Simulation summary

DFT-HSE06 predicts that the (110) surface of Hf2TaRu intermetallic in P4/mmm (9.1 Å film) (remark: doubtful: it includes the strain energy of another functional's geometry) has a surface energy σ of 2.17 J/m².
DFT-r2SCAN gives NbMn4Zn intermetallic in F-43m a Weiss constant θ of -1200 K.
r²SCAN+rVV10 predicts that the (010) surface of Bi3GaS6 in Cmc21 (ending in 2 S over S and 3 Bi) has an outward displacement of the outermost S atoms relative to the slab centre of 0.24 angstrom.
DFT-r2SCAN gives the (01-11) surface of wurtsalt ZnZrN2 in P3m1 a surface energy σ of 1.40 J/m².
DFT-HSE06 predicts that NiScGaO4 (nickel scandium gallium oxide) in Imma has a magnitude of the largest Ni magnetic moment within atomic spheres of 1.71 Bohr magnetons.
DFT-r2SCAN gives Cs2BaPuO6 in Fm-3m a DOS effective mass md* of the conduction band of 47 m₀, an effective density of states in the conduction band at 300 K of 8.1e+21 per cm³, a CB1–CB2 separation of 1.05 eV, a valence-band hole effective mass of 2.4 m₀, a m*_DOS,h of 4.7 m₀ and a Nv at 300 K of 2.6e+20 per cm³.
r²SCAN+rVV10 gives MgSbSe2Br in C2/m an energy above the convex hull of 0.0 meV atom⁻¹, an atomization energy per atom of 3.25 eV per atom, a ρ_calc of 4.93 g/cm3 and a ΔEf with SOC of -0.948 eV per atom.
r²SCAN+rVV10 shifted to the HSE06 gap gives PbAtBr2 in C2/m a zero-frequency electronic refractive index of 2.27, an electronic dielectric constant of 5.15, a real part of the complex refractive index at 589 nm of 2.49, a birefringence in the long-wavelength limit of 0.558, a refractive-index anisotropy at 589 nm of 0.828 and an energy at which direct absorption first reaches 1 per micrometre of 2.62 eV.
DFT-HSE06 gives TlCuPaSe3 (thallium copper protactinium selenide) in Cmcm a computed smallest valence-to-conduction band separation at the same k-point of 2.20 eV.
DFT-r2SCAN gives La2ZnIrO6 in P21/c (remark: without LO-TO splitting) a highest optical phonon frequency at Γ of 666 cm^-1.
DFT-HSE06 predicts that AgMnO2 (silver manganese oxide) in Cmcm has a magnitude of the largest Mn magnetic moment within atomic spheres of 3.34 Bohr magnetons.
DFT-r2SCAN predicts that Ba4Sn5Ge2 (barium tin germanide) in P2/m has a ρ_calc of 5.71 g/cm3.
DFT-r2SCAN gives RuAl3 in P63/mmc (+2% biaxial strain in the (11-20) plane, other dimensions held) a ⟨dNN⟩ of 2.558 angstrom, a smallest first-neighbour distance of ruthenium of 2.448 angstrom and a maximum first-shell bond length around ruthenium of 2.853 angstrom.
MACE-MPA-0 (machine-learned potential) gives MoMnFeAl intermetallic in P4mm a bulk elastic modulus of 160 GPa.
DFT (LDA) predicts that Ba2MgAl2As4 in C2/m (remark: doubtful: the gap is so narrow that the bands may be crossed or inverted) has a computed minimum direct energy gap of 0.393 eV.
r²SCAN+rVV10 predicts that KPbPS4 in Pnma has a n(S 3p) per atom summed over filled states of 4.7 and a band center ε_3p − E_VBM of occupied S states of -2.01 eV.
DFT-r2SCAN gives Y2Al3 in Cmce a NN Al–Al separation of 2.63 angstrom and an Y–Al nearest-neighbor distance of 3.10 angstrom.
DFT-r2SCAN predicts that CaGa2O(BO3)2 in R32 has a magnitude of e²qQ/h at the Ga site of 32.9 MHz, a highest zero-field quadrupole resonance frequency of the Ga nuclei of 16.4 MHz, an EFG tensor eigenvalue Vzz for B of 2.67 ×10²¹ V/m², a B quadrupolar asymmetry parameter ηQ of 0.00, a magnitude of e²qQ/h at the B site of 2.62 MHz and a highest zero-field quadrupole resonance frequency of the B nuclei of 1.31 MHz.
DFT-r2SCAN gives CsAgPb2F8 (cesium silver lead fluoride) in P2/m a net magnetic moment μ of 0.00 Bohr magnetons per atom.
DFT-r2SCAN gives calcium pyroniobate (Ca2Nb2O7) in P-1 a phonon free energy Fph(50 K) of 66 meV atom⁻¹, a phonon free energy Fph(100 K) of 64 meV atom⁻¹, a phonon free energy Fph(200 K) of 54 meV atom⁻¹, a phonon free energy Fph(298 K) of 36 meV atom⁻¹, a phonon free energy Fph(600 K) of -56 meV atom⁻¹ and a phonon free energy Fph(1000 K) of -232 meV atom⁻¹.
DFT-PBEsol gives MnPdPt4 intermetallic in C2/m (remark: not the ground state) a mixing energy relative to MnPt5 and MnPd5 in the C2/m structure of -0.501 meV atom⁻¹, a ν_VRH of 0.355, a polycrystalline longitudinal sound velocity of 4.379 km/s, a S-wave velocity of the polycrystalline material of 2.078 km/s and a Debye characteristic temperature from elastic data of 284.5 K.
DFT-r2SCAN predicts that Mg2ScHg intermetallic in I4/mmm has an E_f of -0.26 eV per atom.
DFT-r2SCAN gives ordered Sr0.75Ca0.25Mg in P4/mmm (remark: metallic, and in good metals electrons carry most of the heat) a B/G of 1.63, a longitudinal elastic wave velocity (vl) of 4.13 km/s, a vt of 2.40 km/s, an average acoustic velocity of 2.66 km/s, a Debye temperature θD of 241 K and a minimum lattice thermal conductivity κ_min of 0.46 W/(m·K).
r²SCAN+rVV10 gives C8H in P-3m1 a ρ_calc of 3.09 g/cm3, an energy above the convex hull of competing phases of 66 meV atom⁻¹ and an atomization energy per atom of 7.08 eV per atom.